Computed values

Crystal & Space group & Theory & Result \\
\hline
LiMgO$_{3}$Tl & Imm2 & r²SCAN & density 7.060 g/cm^3; average nearest-neighbor distance ⟨d$_{NN}$⟩ 2.094 Å; lattice parameter a 3.186 Å; b-axis lattice constant 4.261 Å; unit-cell parameter c 9.829 Å; average distance from the Tl site to its 6 nearest neighbors 2.281 Å \\
N$_{6}$Sc$_{2}$TaZr$_{3}$ & C2/m & r²SCAN & mean Bader atomic volume of scandium 8.6 Å3; mean Bader atomic volume of zirconium 11.4 Å3; mean Bader atomic volume of tantalum 11.5 Å3; mean Bader atomic volume of nitrogen 12.5 Å3 \\